| formula | space group | system | functional | result |
|---|---|---|---|---|
| Ir2In2B | Immm, no. 71 | - | HSE12 | density of states within about 0.2 eV of the Fermi level 0.250 states/eV per atom |
| SrCaNi2Al6 | Amm2 | on the lattice of SrCaPt2Al6 | HSE06 | density of states within about 0.2 eV of the Fermi level 0.394 states/eV per atom |
| NiAlSn | I4mm, no. 107 | - | MN15-L | density of states within about 0.2 eV of the Fermi level 0.516 states/eV per atom; mean Fermi velocity 7.447 10⁵ m/s |
| TaTiC | Cm, no. 8 | in the TaVC lattice | HISS | density of states within about 0.2 eV of the Fermi level 0.326 states/eV per atom |
| W2RuAl | I4/mmm, no. 139 | - | PBEsol | density of states within about 0.2 eV of the Fermi level 0.734 states/eV per atom; mean Fermi velocity 4.373 10⁵ m/s; Drude plasma energy (mean over directions) 5.658 eV; Drude plasma energy (in the basal plane) 6.060 eV; Drude plasma energy (along c) 4.752 eV; resistivity times mean free path, ρλ (mean over directions) 8.736 10⁻¹⁶ Ω m² |
| CoRhAs2 | P-3m1, no. 164 | - | PBEsol | density of states within about 0.2 eV of the Fermi level 0.621 states/eV per atom; mean Fermi velocity 5.139 10⁵ m/s; shear modulus (Hill average) 71.91 GPa; Young's modulus (Hill average) 190.8 GPa; energy relative to the P21/m structure 59.10 meV/atom; Poisson's ratio (Hill average) 0.327 |
| orthorhombic MoB | - | ε_biax = +1.6% in the (001) plane | HSE06 | density of states within about 0.2 eV of the Fermi level 0.368 states/eV per atom; mean Fermi velocity 7.145 10⁵ m/s; energy relative to the unstrained cell 10.70 meV/atom; mean in-plane stress, positive in tension 10.23 GPa |
| (11-20)-oriented Ca2Zn2SiGe surface | P-6m2, no. 187 | slab thickness = 6.3 Å | r²SCAN | density of states within about 0.2 eV of the Fermi level 0.391 states/eV per atom |
| AuB4 | R-3m | - | HSE06 | density of states within about 0.2 eV of the Fermi level 0.225 states/eV per atom |
| AuInSn | R-3m, no. 166 | - | r²SCAN | density of states within about 0.2 eV of the Fermi level 0.351 states/eV per atom |
| (110)-oriented HfNbMn2 surface | Fm-3m, no. 225 | slab thickness = 4.3 Å | HISS | density of states within about 0.2 eV of the Fermi level 0.504 states/eV per atom; spin polarisation near the Fermi level 1.09 %; largest spin moment on one atom 3.565 μB |
| Ti5AlC2 | P-6m2, no. 187 | in the Zr5AlC2 lattice | r²SCAN | density of states within about 0.2 eV of the Fermi level 0.770 states/eV per atom |